crystal	space group	case	functional	remark	result
triclinic TiAg2BaSe3S	P1	holes	HSE06 + SOC	-	highest power factor over relaxation time (300 K) 2.7 ×10¹⁰ W/(m K² s); highest power factor over relaxation time (600 K) 7.4 ×10¹⁰ W/(m K² s); highest power factor over relaxation time (900 K) 13 ×10¹⁰ W/(m K² s)
triclinic SbOF3	P-1	electrons in the conduction band	HSE06 + SOC	-	highest power factor over relaxation time (300 K) 3.5 ×10¹⁰ W/(m K² s); highest power factor over relaxation time (600 K) 9.7 ×10¹⁰ W/(m K² s); highest power factor over relaxation time (900 K) 17 ×10¹⁰ W/(m K² s)
monoclinic magnesium hydrogen selenite	P21/c	holes	r2SCAN + SOC	The holes are so heavy that they may hop rather than move in bands, which the calculation assumes	highest power factor over relaxation time (300 K) 10 ×10¹⁰ W/(m K² s); highest power factor over relaxation time (600 K) 9.0 ×10¹⁰ W/(m K² s); highest power factor over relaxation time (900 K) 8.0 ×10¹⁰ W/(m K² s)
tetragonal dipotassium pentafluoroaluminate	P4/mmm	holes	r2SCAN + SOC	The holes are so heavy that they may hop rather than move in bands, which the calculation assumes	highest power factor over relaxation time (300 K) 9.7 ×10¹⁰ W/(m K² s); highest power factor over relaxation time (600 K) 9.8 ×10¹⁰ W/(m K² s); highest power factor over relaxation time (900 K) 8.5 ×10¹⁰ W/(m K² s)
α-caustic soda	Cmcm	holes	HSE06 + SOC	-	highest power factor over relaxation time (300 K) 29 ×10¹⁰ W/(m K² s); highest power factor over relaxation time (600 K) 58 ×10¹⁰ W/(m K² s); highest power factor over relaxation time (900 K) 75 ×10¹⁰ W/(m K² s)
monoclinic AuYSrTe3	P21/m	electrons in the conduction band	HSE06 + SOC	-	highest power factor over relaxation time (300 K) 3.4 ×10¹⁰ W/(m K² s); highest power factor over relaxation time (600 K) 9.8 ×10¹⁰ W/(m K² s); highest power factor over relaxation time (900 K) 18 ×10¹⁰ W/(m K² s)
wurtzite aluminium arsenide	-	holes	HSE06 + SOC	-	highest power factor over relaxation time (300 K) 5.1 ×10¹⁰ W/(m K² s); highest power factor over relaxation time (600 K) 18 ×10¹⁰ W/(m K² s); highest power factor over relaxation time (900 K) 39 ×10¹⁰ W/(m K² s)
triclinic C9H7NaO7	P-1	electrons in the conduction band	r2SCAN + SOC	The electrons are so heavy that they may hop rather than move in bands, which the calculation assumes	highest power factor over relaxation time (300 K) 3.9 ×10¹⁰ W/(m K² s); highest power factor over relaxation time (600 K) 3.8 ×10¹⁰ W/(m K² s); highest power factor over relaxation time (900 K) 3.7 ×10¹⁰ W/(m K² s)
Na2SnTeO6	P21/c	holes	r2SCAN + SOC	-	highest power factor over relaxation time (300 K) 19 ×10¹⁰ W/(m K² s); highest power factor over relaxation time (600 K) 29 ×10¹⁰ W/(m K² s); highest power factor over relaxation time (900 K) 29 ×10¹⁰ W/(m K² s)
B2 RhGa	Pm-3m	electrons	r2SCAN + SOC	The undoped crystal's own electrons and holes change the coefficient by 10 μV/K or more up to 10²¹ per cm³ at 300 K, up to 10²¹ at 600 K and up to 10²¹ at 900 K, and the second set's often at heavier doping and lower temperature too. Those values hang on the overlap, and on giving electrons and holes the same relaxation time. HSE06 gives these bands no gap	highest power factor over relaxation time (300 K) 1.2 ×10¹⁰ W/(m K² s); highest power factor over relaxation time (600 K) 6.0 ×10¹⁰ W/(m K² s); highest power factor over relaxation time (900 K) 14 ×10¹⁰ W/(m K² s)
As5Te7I	Cm	holes	HSE06 + SOC	-	highest power factor over relaxation time (300 K) 11 ×10¹⁰ W/(m K² s); highest power factor over relaxation time (600 K) 17 ×10¹⁰ W/(m K² s); highest power factor over relaxation time (900 K) 22 ×10¹⁰ W/(m K² s)
orthorhombic hafnium dioxide	Pca21	holes	r2SCAN + SOC	-	highest power factor over relaxation time (300 K) 14 ×10¹⁰ W/(m K² s); highest power factor over relaxation time (600 K) 35 ×10¹⁰ W/(m K² s); highest power factor over relaxation time (900 K) 48 ×10¹⁰ W/(m K² s)
KHgAs	P63/mmc	holes	r2SCAN + SOC	The undoped crystal's own electrons and holes change the coefficient by 10 μV/K or more up to 10²⁰ per cm³ at 300 K, up to 10²⁰ at 600 K and up to 10²⁰ at 900 K, and the second set's often at heavier doping and lower temperature too. Those values, of which some even have their sign reversed, hang on the gap, and on giving electrons and holes the same relaxation time. r2SCAN usually makes a gap too narrow	highest power factor over relaxation time (300 K) 9.7 ×10¹⁰ W/(m K² s); highest power factor over relaxation time (600 K) 20 ×10¹⁰ W/(m K² s); highest power factor over relaxation time (900 K) 29 ×10¹⁰ W/(m K² s)
rhombohedral As2TeSe2	R3m	electrons in the conduction band	r2SCAN + SOC	The undoped crystal's own electrons and holes change the coefficient by 10 μV/K or more up to 10¹⁸ per cm³ at 600 K and up to 10¹⁹ at 900 K, and the second set's often at heavier doping and lower temperature too. Those values hang on the gap, and on giving electrons and holes the same relaxation time. r2SCAN usually makes a gap too narrow. HSE06 gives these bands a gap of 0.69 eV	highest power factor over relaxation time (300 K) 17 ×10¹⁰ W/(m K² s); highest power factor over relaxation time (600 K) 55 ×10¹⁰ W/(m K² s); highest power factor over relaxation time (900 K) 100 ×10¹⁰ W/(m K² s)
orthorhombic TaCa2Na3O6	Fddd	holes	HSE06 + SOC	-	highest power factor over relaxation time (300 K) 15 ×10¹⁰ W/(m K² s); highest power factor over relaxation time (600 K) 18 ×10¹⁰ W/(m K² s)
tetragonal copper(I) tetrathiomolybdate	P-42m	electrons in the conduction band	HSE06 + SOC	-	highest power factor over relaxation time (300 K) 13 ×10¹⁰ W/(m K² s); highest power factor over relaxation time (600 K) 30 ×10¹⁰ W/(m K² s); highest power factor over relaxation time (900 K) 41 ×10¹⁰ W/(m K² s)